DFT results

Crystal; Symmetry; System; Functional; Remark; Result
Co₂Rh₅Pt₅; C2/m; -; r²SCAN; -; "3d orbital population per Co atom (occupied states) 7.5; occupied Co 3d band center relative to the Fermi level -2.98 eV; 4d orbital population per Rh atom (occupied states) 8.2; occupied Rh 4d band center relative to the Fermi level -2.85 eV; 5d orbital population per Pt atom (occupied states) 8.9; occupied Pt 5d band center relative to the Fermi level -3.78 eV"
a-Zr₀.₆₆Ta₀.₃₄; -; -; r²SCAN; a learned potential made the glass; "volumetric mass density 9.354 g/cm3; ⟨CN⟩ 12.368; bond length averaged over all bonds 3.136 Å; ΔEf 0.171 eV atom⁻¹"
Sc2Ir; Fd-3m; -; r²SCAN; without LO-TO splitting; highest optical phonon frequency at Γ 292 cm-1
ordered Ta₀.₅Nb₀.₅Fe₂; F-43m; -; r²SCAN; -; "N(EF) with SOC 0.98 per eV per atom; cohesive energy including spin-orbit coupling 5.43 eV atom⁻¹"
SbAs3; R3m; -; r²SCAN+rVV10; -; "ωp 2.31 eV; root-mean-square Fermi velocity 7.37 ×10⁵ m/s; ρ0 × λ 70.7 ×10⁻¹⁶ Ω m²; minimum plasma frequency 2.27 eV; highest plasma frequency ωp in any direction 2.40 eV; ρλ product along the best axis 63.2 ×10⁻¹⁶ Ω m²"
non-crystalline Ta₀.₄₇Bi₀.₁₉Hf₀.₁₈Ti₀.₁₆O₂.₁₄; -; -; r²SCAN+rVV10; a learned potential made the glass; density d 7.70 g/cm3
rhombohedral Cr2Se3; R-3; -3% biaxial strain in the (0001) plane; r²SCAN; -; magnetization M 1.20 μ_B/atom
NaNi(CO₃)(SO₄); P2₁; -; r²SCAN+U; -; magnetization M 0.00 μ_B/atom